Calculated properties

When KTl3Cu4O4 (space group C2) (temperature: 300, bands: hse06, carriers: holes, doping: 19) is calculated with strained cells' levels (r2SCAN, without spin-orbit coupling), the DP constant for holes is 0.9 eV.